Calculated properties

Formula; Space group; Method; Total magnetic moment per atom [μB per atom]
ordered Cd0.5Zn0.5SiP2; I-4; DFT-r2SCAN; 0.00
Fe3Co4Si (iron cobalt silicide); I-4m2; DFT-r2SCAN; 1.88